Computed values

With DFT (r2SCAN), we obtain for cinnabar (HgS) (P3221) (carriers: holes, per-atom: 0.05) a superconducting critical temperature Tc at a hole concentration of 0.05 per atom in r2SCAN of 0.0 K, a superconducting critical temperature Tc at a hole doping of 0.05 per atom (anisotropic theory, r2SCAN) of 0.0 K, an electron-phonon coupling strength calculated with r2SCAN at a hole concentration of 0.05 per atom of 0.19 and a logarithmic average frequency of the Eliashberg function α²F(ω) from r2SCAN with 0.05 doped holes per atom of 7.8 meV.